| formula | symmetry | theory | result |
|---|---|---|---|
| Y₂InAs₃ | P6̄m2 | PET-MAD-S 1.6 (machine-learned potential) | conventional cell volume 148.3 Å³; number of formula units Z 1; volume per atom 24.72 Å³ |
| tin(II) chloride phosphate (Sn₂(PO₄)Cl) | Ama2 | r²SCAN | volume of the unit cell 571.5 Å³; number of atoms in the cell 32 |
| Cs2SnBr3I3 | Fmm2 | PET-OMAD-S (machine-learned potential) | cell volume V 1414 Å³; number of atoms in the cell 36 |
| Zr2NbSi2 | P4/mbm | r²SCAN | unit-cell volume (10 atoms) 177.5 Å³ |
| Ba2Zn2SiSn | P-6m2 | vdW-DF | volume of the unit cell 189.3 Å³; number of formula units Z 1; volume per atom 31.56 Å³ |
| Pt₂GeBi₃ | Pm | r²SCAN | unit cell volume (Z = 1) 147.6 Å³ |
| TiWAl | P6̄m2 | RPBE | cell volume V 48.93 Å³; number of formula units Z 1; volume per atom 16.31 Å³ |
| YIn | R-3m | PET-OMAD-S (machine-learned potential) | unit-cell volume (hexagonal axes) 152.6 Å³; number of atoms in the cell 6 |
| KTlHg2S4 | I222 | r²SCAN+rVV10 | unit cell volume (Z = 2) 434.2 Å³ |
| Rb₂PbCe₂S₆ | C2/m | r²SCAN+rVV10 | conventional cell volume (Z = 2) 680.5 Å³ |
| VAu | P4/mmm | OFR2 | unit cell volume (Z = 1) 29.86 Å³ |
| Na₂FeAgAs₂ | P4̄m2 | r²SCAN | unit cell volume (Z = 1) 122.6 Å³ |
| Ba3O2Se | I4/mmm | GGA-PBEsol | unit cell volume (12 atoms) 322.8 Å³ |
| AgGaSiO₅ | P1 | r²SCAN | volume of the unit cell (Z = 6) 781.9 Å³; volume per atom 16.29 Å³ |
| BaSr₂As₄ | Fdd2 | r²SCAN+rVV10 | volume of the conventional unit cell (Z = 8) 1669 Å³; volume per atom 29.81 Å³ |
| Hg₂TaBr₅ | I4mm | r²SCAN+rVV10 | unit cell volume (16 atoms) 524.2 Å³; volume per atom 32.76 Å³ |